Formula & Symmetry & Method & Bulk modulus [GPa] \\
\hline
BeZn$_{3}$Se$_{4}$ & I$\bar{4}$2m & DFT (r2SCAN) & 69 \\
Sc3IrPd2Sn3 & P-62m & DFT (r2SCAN) & 121 \\